DFT results

r2SCAN predicts that rhombohedral Au<sub>3</sub>MgZn<sub>3</sub> [R-3] has an Au-5d N(E<sub>F</sub>) per eV per Au atom of 0.042 and a Zn-3d N(E<sub>F</sub>) per eV per Zn atom of 0.004.
r2SCAN predicts that BaFe4Sb12 [Im-3] has a Ba-5d N(E<sub>F</sub>) per eV per Ba atom of 0.25, a Fe-3d N(E<sub>F</sub>) per eV per Fe atom of 0.78, a Sb-5s N(E<sub>F</sub>) per eV per Sb atom of 0.019 and a Sb-5p N(E<sub>F</sub>) per eV per Sb atom of 0.14.
r²SCAN+rVV10 predicts that orthorhombic BaCaCuTe<sub>3</sub> [Cmcm] has a Ba-5d N(E<sub>F</sub>) per eV per Ba atom of 0.12, a Ca-3d N(E<sub>F</sub>) per eV per Ca atom of 0.12, a Cu-3d N(E<sub>F</sub>) per eV per Cu atom of 0.54, a Te-5s N(E<sub>F</sub>) per eV per Te atom of 0.006 and a Te-5p N(E<sub>F</sub>) per eV per Te atom of 0.77.
r2SCAN predicts that monoclinic Ba<sub>5</sub>Ga<sub>2</sub>Zn<sub>5</sub> [C2/m] has a Ba-5d N(E<sub>F</sub>) per eV per Ba atom of 0.79, a Zn-3d N(E<sub>F</sub>) per eV per Zn atom of 0.006, a Ga-4s N(E<sub>F</sub>) per eV per Ga atom of 0.028 and a Ga-4p N(E<sub>F</sub>) per eV per Ga atom of 0.87.
r2SCAN gives monoclinic AlMg<sub>8</sub>Pd<sub>2</sub> [C2/m] a Pd-4d N(E<sub>F</sub>) per eV per Pd atom of 0.068 and an Al-3p N(E<sub>F</sub>) per eV per Al atom of 0.52.
r2SCAN gives tetragonal Hf<sub>5</sub>Ru<sub>4</sub>Zn [P4/mmm] a Hf-5d N(E<sub>F</sub>) per eV per Hf atom of 0.17, a Ru-4d N(E<sub>F</sub>) per eV per Ru atom of 0.084 and a Zn-3d N(E<sub>F</sub>) per eV per Zn atom of 0.004.
r²SCAN+U+rVV10 predicts that monoclinic Cl<sub>3</sub>IMo [Cc] has a Mo-4d N(E<sub>F</sub>) per eV per Mo atom of 0.11, an I-5p N(E<sub>F</sub>) per eV per I atom of 0.33 and a Cl-3p N(E<sub>F</sub>) per eV per Cl atom of 0.066.
r2SCAN gives monoclinic Au<sub>4</sub>Cu<sub>2</sub>Zn<sub>3</sub> [C2/m] a Cu-3d N(E<sub>F</sub>) per eV per Cu atom of 0.079, an Au-5d N(E<sub>F</sub>) per eV per Au atom of 0.071 and a Zn-3d N(E<sub>F</sub>) per eV per Zn atom of 0.006.
r2SCAN gives hexagonal In<sub>4</sub>MgSn [P-6m2] an In-5s N(E<sub>F</sub>) per eV per In atom of 0.13, an In-5p N(E<sub>F</sub>) per eV per In atom of 0.32, a Sn-5s N(E<sub>F</sub>) per eV per Sn atom of 0.071 and a Sn-5p N(E<sub>F</sub>) per eV per Sn atom of 0.51.
r2SCAN predicts that tetragonal IrMo<sub>2</sub>V<sub>5</sub> [I4/mmm] has a V-3d N(E<sub>F</sub>) per eV per V atom of 0.46, a Mo-4d N(E<sub>F</sub>) per eV per Mo atom of 0.33 and an Ir-5d N(E<sub>F</sub>) per eV per Ir atom of 0.16.
r2SCAN predicts that orthorhombic Fe<sub>14</sub>SiV [Cmmm] has a V-3d N(E<sub>F</sub>) per eV per V atom of 0.42, a Fe-3d N(E<sub>F</sub>) per eV per Fe atom of 0.49 and a Si-3p N(E<sub>F</sub>) per eV per Si atom of 0.20.
r2SCAN predicts that tetragonal Hf<sub>2</sub>Pd<sub>9</sub>Sc [P4/mmm] has a Sc-3d N(E<sub>F</sub>) per eV per Sc atom of 0.15, a Hf-5d N(E<sub>F</sub>) per eV per Hf atom of 0.18 and a Pd-4d N(E<sub>F</sub>) per eV per Pd atom of 0.024.
r2SCAN gives cubic MoNb<sub>2</sub>Ta [F-43m] a Ta-5d N(E<sub>F</sub>) per eV per Ta atom of 0.83, a Nb-4d N(E<sub>F</sub>) per eV per Nb atom of 1.01 and a Mo-4d N(E<sub>F</sub>) per eV per Mo atom of 0.83.
r2SCAN predicts that Pd5InGe [P4/mmm] has a Pd-4d N(E<sub>F</sub>) per eV per Pd atom of 0.17, an In-5s N(E<sub>F</sub>) per eV per In atom of 0.14, an In-5p N(E<sub>F</sub>) per eV per In atom of 0.20, a Ge-4s N(E<sub>F</sub>) per eV per Ge atom of 0.041 and a Ge-4p N(E<sub>F</sub>) per eV per Ge atom of 0.39.
r2SCAN gives Nb2IrPd [P4/mmm] a Nb-4d N(E<sub>F</sub>) per eV per Nb atom of 1.01, an Ir-5d N(E<sub>F</sub>) per eV per Ir atom of 0.39 and a Pd-4d N(E<sub>F</sub>) per eV per Pd atom of 0.26.
r2SCAN predicts that trigonal Au<sub>4</sub>BiLa<sub>2</sub>Zn [P-3m1] has a La-5d N(E<sub>F</sub>) per eV per La atom of 0.57, a La-4f N(E<sub>F</sub>) per eV per La atom of 0.075, an Au-5d N(E<sub>F</sub>) per eV per Au atom of 0.045, a Zn-3d N(E<sub>F</sub>) per eV per Zn atom of 0.005, a Bi-6s N(E<sub>F</sub>) per eV per Bi atom of 0.031 and a Bi-6p N(E<sub>F</sub>) per eV per Bi atom of 0.42.
r2SCAN predicts that tetragonal AlGe<sub>4</sub>La<sub>2</sub>Pd<sub>3</sub> [P-4m2] has a La-5d N(E<sub>F</sub>) per eV per La atom of 0.46, a La-4f N(E<sub>F</sub>) per eV per La atom of 0.090, a Pd-4d N(E<sub>F</sub>) per eV per Pd atom of 0.21, an Al-3p N(E<sub>F</sub>) per eV per Al atom of 0.12, a Ge-4s N(E<sub>F</sub>) per eV per Ge atom of 0.047 and a Ge-4p N(E<sub>F</sub>) per eV per Ge atom of 0.32.
r2SCAN gives SrAuZn2Al [I4mm] a Sr-4d N(E<sub>F</sub>) per eV per Sr atom of 0.80, an Au-5d N(E<sub>F</sub>) per eV per Au atom of 0.077, a Zn-3d N(E<sub>F</sub>) per eV per Zn atom of 0.010 and an Al-3p N(E<sub>F</sub>) per eV per Al atom of 0.67.
r2SCAN predicts that hexagonal Ga<sub>2</sub>IrMg<sub>6</sub> [P-62m] has an Ir-5d N(E<sub>F</sub>) per eV per Ir atom of 0.21, a Ga-4s N(E<sub>F</sub>) per eV per Ga atom of 0.047 and a Ga-4p N(E<sub>F</sub>) per eV per Ga atom of 0.51.
r²SCAN+U predicts that Ba2Zn2Ga2Cr7Sn2O22 [P-3m1] has a Sn-5p N(E<sub>F</sub>) per eV per Sn atom of 0.013 and an O-2p N(E<sub>F</sub>) per eV per O atom of 0.16.
r2SCAN predicts that Mg2Cu3P [P63/mmc] has a Cu-3d N(E<sub>F</sub>) per eV per Cu atom of 0.053 and a P-3p N(E<sub>F</sub>) per eV per P atom of 0.17.
r2SCAN predicts that Ca8PdPt5 [I-4] has a Ca-3d N(E<sub>F</sub>) per eV per Ca atom of 0.25, a Pd-4d N(E<sub>F</sub>) per eV per Pd atom of 0.054 and a Pt-5d N(E<sub>F</sub>) per eV per Pt atom of 0.074.
r²SCAN+rVV10 gives monoclinic CuKPuS<sub>2</sub>Se [P2<sub>1</sub>/m] a Cu-3d N(E<sub>F</sub>) per eV per Cu atom of 0.24, a Pu-6d N(E<sub>F</sub>) per eV per Pu atom of 0.082, a Pu-5f N(E<sub>F</sub>) per eV per Pu atom of 1.97, a Se-4p N(E<sub>F</sub>) per eV per Se atom of 0.33 and a S-3p N(E<sub>F</sub>) per eV per S atom of 0.041.
r2SCAN predicts that orthorhombic Ir<sub>2</sub>ScSi<sub>4</sub> [Pnma] has a Sc-3d N(E<sub>F</sub>) per eV per Sc atom of 0.33, an Ir-5d N(E<sub>F</sub>) per eV per Ir atom of 0.14 and a Si-3p N(E<sub>F</sub>) per eV per Si atom of 0.14.
r2SCAN gives rhombohedral Ni<sub>3</sub>Te<sub>2</sub> [R32] a Ni-3d N(E<sub>F</sub>) per eV per Ni atom of 0.42, a Te-5s N(E<sub>F</sub>) per eV per Te atom of 0.027 and a Te-5p N(E<sub>F</sub>) per eV per Te atom of 0.24.
r2SCAN predicts that Ni5Pt6In [P2/m] has a Ni-3d N(E<sub>F</sub>) per eV per Ni atom of 1.14, a Pt-5d N(E<sub>F</sub>) per eV per Pt atom of 0.48, an In-5s N(E<sub>F</sub>) per eV per In atom of 0.082 and an In-5p N(E<sub>F</sub>) per eV per In atom of 0.19.
r2SCAN predicts that orthorhombic CuGa<sub>6</sub>Ni [Cmmm] has a Ni-3d N(E<sub>F</sub>) per eV per Ni atom of 0.29, a Cu-3d N(E<sub>F</sub>) per eV per Cu atom of 0.090, a Ga-4s N(E<sub>F</sub>) per eV per Ga atom of 0.051 and a Ga-4p N(E<sub>F</sub>) per eV per Ga atom of 0.26.
r2SCAN predicts that monoclinic AmMoN<sub>3</sub> [C2/c] has an Am-6d N(E<sub>F</sub>) per eV per Am atom of 0.056, an Am-5f N(E<sub>F</sub>) per eV per Am atom of 1.41, a Mo-4d N(E<sub>F</sub>) per eV per Mo atom of 0.14 and a N-2p N(E<sub>F</sub>) per eV per N atom of 0.10.
r2SCAN gives orthorhombic CdPtSr [Pnma] a Sr-4d N(E<sub>F</sub>) per eV per Sr atom of 0.34, a Pt-5d N(E<sub>F</sub>) per eV per Pt atom of 0.13 and a Cd-4d N(E<sub>F</sub>) per eV per Cd atom of 0.006.
r2SCAN predicts that Am6HfO12 [R-3] has an Am-6d N(E<sub>F</sub>) per eV per Am atom of 0.039, an Am-5f N(E<sub>F</sub>) per eV per Am atom of 1.38, a Hf-5d N(E<sub>F</sub>) per eV per Hf atom of 0.026 and an O-2p N(E<sub>F</sub>) per eV per O atom of 0.14.
r2SCAN predicts that LaMo6Se4S4 [P1] has a La-5d N(E<sub>F</sub>) per eV per La atom of 0.17, a La-4f N(E<sub>F</sub>) per eV per La atom of 0.081, a Mo-4d N(E<sub>F</sub>) per eV per Mo atom of 0.87, a Se-4p N(E<sub>F</sub>) per eV per Se atom of 0.26 and a S-3p N(E<sub>F</sub>) per eV per S atom of 0.26.
r2SCAN gives trigonal AgAl<sub>2</sub> [P3m1] an Ag-4d N(E<sub>F</sub>) per eV per Ag atom of 0.058 and an Al-3p N(E<sub>F</sub>) per eV per Al atom of 0.23.